DFT results

* K$_{3}$Np$_{3}$SnSe$_{8}$ (R$\bar{3}$m): r2SCAN+rVV10 E above hull 25 meV per atom, energy of cohesion 4.35 eV/atom, density of states at the Fermi level 0.31 per eV per atom, unrenormalised electronic heat capacity coefficient 11.1 mJ/(mol K²), density 5.59 g/cm^3, formation enthalpy with spin-orbit coupling -1.478 eV/atom
* La4PSe3 (I4/mmm): r2SCAN+rVV10 E above hull 11 meV per atom, energy of cohesion 5.77 eV/atom, density of states at the Fermi level 0.48 per eV per atom, unrenormalised electronic heat capacity coefficient 9.04 mJ/(mol K²), density 6.12 g/cm^3
* MnNi$_{6}$Ge (P4/mmm): r2SCAN E above hull 18 meV per atom, energy of cohesion 4.58 eV/atom, density of states at the Fermi level 0.55 per eV per atom, unrenormalised electronic heat capacity coefficient 10.32 mJ/(mol K²), density 8.95 g/cm^3
* Mo$_{2}$Ga$_{2}$C (P6$_{3}$/mmc): r2SCAN E above hull 22 meV per atom, energy of cohesion 5.06 eV/atom, density of states at the Fermi level 0.35 per eV per atom, unrenormalised electronic heat capacity coefficient 4.15 mJ/(mol K²), density 7.89 g/cm^3
* LuRh$_{4}$B$_{4}$ (P4$_{2}$/nmc): r2SCAN E above hull 21 meV per atom, energy of cohesion 6.27 eV/atom, density of states at the Fermi level 0.44 per eV per atom, unrenormalised electronic heat capacity coefficient 9.36 mJ/(mol K²), density 10.15 g/cm^3 [lab value: Sommerfeld coefficient = 26.01 mJ/(mol K²) (CeCo4B4 type, heat capacity)]
* ThPa2Pu3P6 (C2/m): r2SCAN E above hull 9 meV per atom, energy of cohesion 5.62 eV/atom, density of states at the Fermi level 0.58 per eV per atom, unrenormalised electronic heat capacity coefficient 16.3 mJ/(mol K²), density 9.59 g/cm^3, formation enthalpy with spin-orbit coupling -1.576 eV/atom
* LaPd$_{2}$In$_{3}$ (P6/mmm): r2SCAN E above hull 35 meV per atom, energy of cohesion 3.92 eV/atom, density of states at the Fermi level 0.45 per eV per atom, unrenormalised electronic heat capacity coefficient 6.30 mJ/(mol K²), density 8.70 g/cm^3
* Ti$_{4}$BBi$_{2}$ (I4/mcm): r2SCAN E above hull 15 meV per atom, energy of cohesion 4.64 eV/atom, density of states at the Fermi level 0.61 per eV per atom, unrenormalised electronic heat capacity coefficient 10.01 mJ/(mol K²), density 7.94 g/cm^3, formation enthalpy with spin-orbit coupling -0.402 eV/atom
* MgPd3Ag (C2/c): r2SCAN E above hull 28 meV per atom, energy of cohesion 3.74 eV/atom, density of states at the Fermi level 0.32 per eV per atom, unrenormalised electronic heat capacity coefficient 3.80 mJ/(mol K²), density 9.59 g/cm^3
* Mg3Pd2Zn7 (R-3m): r2SCAN E above hull 81 meV per atom, energy of cohesion 2.26 eV/atom, density of states at the Fermi level 0.33 per eV per atom, unrenormalised electronic heat capacity coefficient 9.2 mJ/(mol K²), density 6.42 g/cm^3
* Pd4Pt3Sn (C2/m): r2SCAN E above hull 31 meV per atom, energy of cohesion 4.83 eV/atom, density of states at the Fermi level 0.83 per eV per atom, unrenormalised electronic heat capacity coefficient 15.60 mJ/(mol K²), density 15.07 g/cm^3, formation enthalpy with spin-orbit coupling -0.233 eV/atom
* La$_{3}$RuSn (Pm): r2SCAN E above hull 26 meV per atom, energy of cohesion 4.88 eV/atom, density of states at the Fermi level 0.66 per eV per atom, unrenormalised electronic heat capacity coefficient 7.75 mJ/(mol K²), density 6.90 g/cm^3, formation enthalpy with spin-orbit coupling -0.606 eV/atom
* SnFeSr<sub>4</sub>O<sub>8</sub> (P4/mmm, no. 123): r2SCAN+U E above hull 17 meV per atom, density of states at the Fermi level 0.04 per eV per atom, unrenormalised electronic heat capacity coefficient 1.4 mJ/(mol K²), density 5.50 g/cm^3, formation enthalpy with spin-orbit coupling -2.603 eV/atom
* La2Mg3Pd2Al (Cm): r2SCAN E above hull 3 meV per atom, energy of cohesion 3.70 eV/atom, density of states at the Fermi level 0.47 per eV per atom, unrenormalised electronic heat capacity coefficient 8.80 mJ/(mol K²), density 5.35 g/cm^3
* YAg$_{2}$In (P6$_{3}$/mmc): r2SCAN E above hull 38 meV per atom, energy of cohesion 3.44 eV/atom, density of states at the Fermi level 0.57 per eV per atom, unrenormalised electronic heat capacity coefficient 5.32 mJ/(mol K²), density 7.94 g/cm^3
* DyGa2 (P6/mmm): r2SCAN E above hull 0.0 meV per atom, density of states at the Fermi level 0.35 per eV per atom, unrenormalised electronic heat capacity coefficient 2.49 mJ/(mol K²), density 8.12 g/cm^3